DFT results

Cs2Te2O5 [Pbca] was studied in r²SCAN, where its unit cell volume (72 atoms) equals 1587 Å³.
Li₂GeSTe₂ [P3m1, no. 156] was studied in r²SCAN, where its unit cell volume equals 131.4 Å³ and its number of atoms in the cell equals 6.
Within r²SCAN, europium niobium fluoride (EuNbF₆) [P1̄, no. 2] is found to have a unit cell volume of 104.7 Å³ and a number of formula units Z of 1.
Hf₄Si₂CP [P3̄m1, no. 164] was studied in PBEsol, where its unit cell volume (8 atoms) equals 131.8 Å³ and its volume per atom equals 16.47 Å³.
Within PET-MAD-S 1.6 (machine-learned potential), SrMgF₄ (strontium magnesium fluoride) [P4/mmm, no. 123] is found to have a unit cell volume (6 atoms) of 77.82 Å³.
cadmium indium gallium telluride (CdInGaTe₄) [I4̄, no. 82] was studied in r²SCAN, where its unit cell volume equals 480.5 Å³, its number of atoms in the cell equals 14 and its volume per atom equals 34.32 Å³.
lanthanum magnesium nitride (La₃MgN₃) [P4/mmm, no. 123] was studied in r²SCAN, where its unit cell volume (Z = 1) equals 135.0 Å³.
potassium sodium nickel oxide (KNaNi₂O₄) [Pmm2, no. 25] was studied in r2SCAN+U, where its unit cell volume equals 104.9 Å³ and its number of formula units Z equals 1.
the Co-Zn-Al compound CoZn₂Al₆ [P6̄2m, no. 189] was studied in PBEsol, where its unit cell volume equals 133.2 Å³ and its number of atoms in the cell equals 9.
Within r²SCAN, Ba₂O₅Se [P2₁/c, no. 14] is found to have a unit cell volume of 601.3 Å³, a number of formula units Z of 4 and a volume per atom of 18.79 Å³.
Within r²SCAN, tungsten rhenium carbide (W₂Re₃C₅) [P6̄m2, no. 187] is found to have a unit cell volume (10 atoms) of 101.4 Å³.
Within HSE06, magnesium yttrium bismuth oxide (Mg₂YBiO₆) [R3, no. 146] is found to have a unit cell volume (hexagonal axes, Z = 3) of 363.7 Å³.